Computed values

Na3LiH12Si8O24 (space group P1) by MACE-MPA-0 (machine-learned potential) => unit cell volume 534.7 Å³, number of atoms in the cell 48
La6Sn3Br2Cl4 (space group P3m1) by r2SCAN+rVV10 => unit cell volume 475.9 Å³, number of atoms in the cell 15
zinc blende FeN (space group F-43m) by optB88-vdW => unit cell volume (8 atoms) 75.86 Å³
Li2HgGa2As (space group P3m1) by PBEsol => unit cell volume (Z = 1) 112.5 Å³
SrLaF5 (space group C2/c) by PET-MAD-S 1.6 (machine-learned potential) => unit cell volume 419.3 Å³, number of atoms in the cell 28
Li2PbGeS4 (space group P-42_1m) by PBEsol => unit cell volume 346.5 Å³, number of formula units Z 2
Nb4ZnC2P (space group Amm2) by MACE-MPA-0 (machine-learned potential) => unit cell volume (Z = 2) 229.6 Å³
BaSr2Zn (space group I4/mmm) by HISS => unit cell volume 732.3 Å³, number of formula units Z 4
Li4As2O7 (space group P-1) by r2SCAN => unit cell volume 301.6 Å³, number of atoms in the cell 26
NbAs2 (space group C2/m) by r2SCAN+rVV10 => unit cell volume (12 atoms) 216.5 Å³
CuCdAlS3 (space group Cm) by PBEsol => unit cell volume (12 atoms) 241.2 Å³
Tl3CdNi4O14 (space group R-3m) by r2SCAN => unit cell volume (hexagonal axes) 700.3 Å³, number of atoms in the cell 66, volume per atom 10.61 Å³
CuGeAsSe (space group R3m) by TM => unit cell volume (hexagonal axes, 12 atoms) 255.7 Å³
Cd4Mg2SeTe5 (space group Cm) by PBEsol => unit cell volume 786.1 Å³, number of formula units Z 2
Li2ZnSiSe2S2 (space group Pmn2_1) by r2SCAN => unit cell volume (Z = 2) 336.8 Å³
TaON (space group I4_1md) by r2SCAN+rVV10 => unit cell volume (Z = 4) 156.0 Å³
TiHf (space group P4/mmm) by PBEsol => unit cell volume 38.31 Å³, number of formula units Z 1
TaNbPt2Pd8 (space group C2/m) by r2SCAN => unit cell volume 366.5 Å³, number of atoms in the cell 24
La5Au (space group P4/mmm) by BEEF-vdW => unit cell volume (6 atoms) 205.0 Å³, volume per atom 34.17 Å³
Co3Ge2S2 (space group R-3m) by MACE-MPA-0 (machine-learned potential) => unit cell volume (hexagonal axes) 296.5 Å³, number of formula units Z 3
BaAl2SnO6 (space group P4/mmm) by r2SCAN => unit cell volume 106.6 Å³, number of atoms in the cell 10
Mn2Co4GeAs (space group P4/mmm) by r2SCAN => unit cell volume (Z = 1) 92.88 Å³
Hf4SnS4Se6 (space group P3m1) by rev-vdW-DF2 => unit cell volume 360.4 Å³, number of atoms in the cell 15
CdO (space group Fm-3m) by LDA => unit cell volume 101.7 Å³, number of atoms in the cell 8, volume per atom 12.72 Å³